yttrium disilicide (I4/mmm); DFT-HSE06; cell volume (6 atoms): 130.4 Å³; volume per atom: 21.74 Å³
HfZrSe<sub>2</sub>H<sub>4</sub> (Pm); DFT-PBEsol; unit cell volume: 94.18 Å³; number of formula units Z: 1